Calculated properties

Compound; Symmetry; Method; Result
CaInTe₂; No. 123; r²SCAN+rVV10; (ρλ)_max (worst transport axis) 28.9 ×10⁻¹⁶ Ω m²
TiCoPtCu; No. 47; DFT-r2SCAN; (ρλ)_max (worst transport axis) 37.6 ×10⁻¹⁶ Ω m²
CeCoGe; No. 129; DFT-r2SCAN; "(ρλ)_max (worst transport axis) 26.6 ×10⁻¹⁶ Ω m²; transport spin polarization P_t 26 %"
Ag₂MnO₂(PO₄); No. 12; r²SCAN+U; "(ρλ)_max (worst transport axis) 465 ×10⁻¹⁶ Ω m²; transport spin polarization P_t 100 %"
Zr₄IrCu; No. 97; DFT-r2SCAN; (ρλ)_max (worst transport axis) 19.6 ×10⁻¹⁶ Ω m²
TiMo₂NiP₄; No. 164; DFT-r2SCAN; (ρλ)_max (worst transport axis) 28.3 ×10⁻¹⁶ Ω m²
Y₅SbS₄; No. 71; DFT-r2SCAN; (ρλ)_max (worst transport axis) 22.3 ×10⁻¹⁶ Ω m²
MnAuTe₄; No. 12; r²SCAN+rVV10; "(ρλ)_max (worst transport axis) 37.6 ×10⁻¹⁶ Ω m²; transport spin polarization P_t 31 %"
Zr₃Ni₈Ga; No. 160; DFT-r2SCAN; "(ρλ)_max (worst transport axis) 18.4 ×10⁻¹⁶ Ω m²; transport spin polarization P_t 23 %"
La₂Ni₄CuSb₃; No. 115; DFT-r2SCAN; (ρλ)_max (worst transport axis) 57.2 ×10⁻¹⁶ Ω m²
LaY₂ScAs₄; No. 10; r²SCAN+rVV10; (ρλ)_max (worst transport axis) 131 ×10⁻¹⁶ Ω m²
TbNiZn; No. 189; DFT-r2SCAN; (ρλ)_max (worst transport axis) 19.0 ×10⁻¹⁶ Ω m²
Ca3Pt7Si2; R-3m; DFT-r2SCAN; (ρλ)_max (worst transport axis) 26.2 ×10⁻¹⁶ Ω m²
Ni₈Rh₆Pt; No. 2; DFT-r2SCAN; "(ρλ)_max (worst transport axis) 11.1 ×10⁻¹⁶ Ω m²; transport spin polarization P_t -22 %"
SrPdGaAl; No. 160; DFT-r2SCAN; "(ρλ)_max (worst transport axis) 34.3 ×10⁻¹⁶ Ω m²; transport spin polarization P_t 9 %"
Gd₂RuAl₃; No. 194; DFT-r2SCAN; "(ρλ)_max (worst transport axis) 25.0 ×10⁻¹⁶ Ω m²; transport spin polarization P_t -8 %"